Simulation summary

monoclinic V3Zn2O8 in No. 12 was studied in HSE06, where its largest sphere-integrated V moment magnitude equals 0.79 μ_B. rhombohedral Ba3FeB3O9 in No. 148 was studied in HSE06, where its largest sphere-integrated Fe moment magnitude equals 4.14 μ_B. rhombohedral NiAgF2 in No. 166 was studied in HSE06, where its largest sphere-integrated Ni moment magnitude equals 1.74 μ_B and its largest sphere-integrated F moment magnitude equals 0.10 μ_B. Within HSE06, rhombohedral TaHf3Ca3N8 in No. 166 is found to have a largest sphere-integrated N moment magnitude of 0.16 μ_B. CaMgMnF6 in P-31c was studied in HSE06, where its largest sphere-integrated Mn moment magnitude equals 4.33 μ_B. Within HSE06, monoclinic Cr2GdK2RbO8 in No. 5 is found to have a largest sphere-integrated Gd moment magnitude of 6.85 μ_B and a largest sphere-integrated Cr moment magnitude of 0.75 μ_B. Within HSE06, triclinic ZnO2Cl2 in No. 2 is found to have a largest sphere-integrated O moment magnitude of 0.56 μ_B. Within HSE06, monoclinic IrYO4 in No. 14 is found to have a largest sphere-integrated Ir moment magnitude of 0.83 μ_B and a largest sphere-integrated O moment magnitude of 0.31 μ_B. Within HSE06, monoclinic Ga2NiTeO6 in No. 15 is found to have a largest sphere-integrated Ni moment magnitude of 1.72 μ_B. monoclinic VS2O8Cl in No. 12 was studied in HSE06, where its largest sphere-integrated Cl moment magnitude equals 0.84 μ_B and its largest sphere-integrated V moment magnitude equals 0.83 μ_B. rhombohedral MnBi2NaO6 in No. 146 was studied in HSE06, where its largest sphere-integrated Mn moment magnitude equals 2.61 μ_B, its largest sphere-integrated O moment magnitude equals 0.20 μ_B and its largest sphere-integrated Bi moment magnitude equals 0.10 μ_B. Within HSE06, Ni3(P2O7)2 in P1 is found to have a largest sphere-integrated Ni moment magnitude of 1.80 μ_B and a largest sphere-integrated O moment magnitude of 0.46 μ_B. Cs2CdVBr6 in Fm-3m was studied in HSE06, where its largest sphere-integrated V moment magnitude equals 2.61 μ_B. monoclinic Ni2Ag5F12 in No. 12 was studied in HSE06, where its largest sphere-integrated Ni moment magnitude equals 1.74 μ_B and its largest sphere-integrated Ag moment magnitude equals 0.60 μ_B. Within HSE06, orthorhombic Mn4LaSr3O12 in No. 25 is found to have a largest sphere-integrated Mn moment magnitude of 2.84 μ_B. monoclinic VInCdCl6 in No. 5 was studied in HSE06, where its largest sphere-integrated V moment magnitude equals 1.76 μ_B. monoclinic InMnRbCl4 in No. 11 was studied in HSE06, where its largest sphere-integrated Mn moment magnitude equals 4.30 μ_B. KCe2Se4 in Imma was studied in HSE06, where its largest sphere-integrated Ce moment magnitude equals 0.99 μ_B. Within HSE06, Zn3Mn2O7 in Cmc21 is found to have a largest sphere-integrated Mn moment magnitude of 2.67 μ_B. Within HSE06, monoclinic TiCoF6 in No. 12 is found to have a largest sphere-integrated Co moment magnitude of 2.67 μ_B. Within HSE06, monoclinic BiAg3F7 in No. 8 is found to have a largest sphere-integrated Ag moment magnitude of 0.32 μ_B and a largest sphere-integrated F moment magnitude of 0.16 μ_B. monoclinic CrRbCl3 in No. 15 was studied in HSE06, where its largest sphere-integrated Cr moment magnitude equals 3.42 μ_B. Within HSE06, trigonal CrNiTlCl6 in No. 149 is found to have a largest sphere-integrated Cr moment magnitude of 2.77 μ_B and a largest sphere-integrated Ni moment magnitude of 1.68 μ_B. monoclinic FeCeCl6 in No. 12 was studied in HSE06, where its largest sphere-integrated Fe moment magnitude equals 3.64 μ_B. rhombohedral PdAg6F12 in No. 148 was studied in HSE06, where its largest sphere-integrated Ag moment magnitude equals 0.24 μ_B, its largest sphere-integrated Pd moment magnitude equals 0.11 μ_B and its largest sphere-integrated F moment magnitude equals 0.10 μ_B. Within HSE06, orthorhombic AmCe4O9 in No. 44 is found to have a largest sphere-integrated Am moment magnitude of 5.36 μ_B and a largest sphere-integrated Ce moment magnitude of 0.52 μ_B. Within HSE06, Co2MnV3(PO4)6 in P1 is found to have a largest sphere-integrated Mn moment magnitude of 3.29 μ_B, a largest sphere-integrated Co moment magnitude of 2.69 μ_B and a largest sphere-integrated V moment magnitude of 1.50 μ_B. Ca2MnAlO6 in P21/c was studied in HSE06, where its largest sphere-integrated Mn moment magnitude equals 2.48 μ_B and its largest sphere-integrated O moment magnitude equals 0.20 μ_B. MgZn6Mn12O24 in P1 was studied in HSE06, where its largest sphere-integrated Mn moment magnitude equals 4.04 μ_B and its largest sphere-integrated O moment magnitude equals 0.14 μ_B. Within HSE06, monoclinic MnBi3O7 in No. 6 is found to have a largest sphere-integrated Mn moment magnitude of 2.67 μ_B. tetragonal PaRbCsO4 in No. 107 was studied in HSE06, where its largest sphere-integrated O moment magnitude equals 0.33 μ_B and its largest sphere-integrated Pa moment magnitude equals 0.12 μ_B. RaMn(AsO4)2 in C2/m was studied in HSE06, where its largest sphere-integrated Mn moment magnitude equals 2.59 μ_B.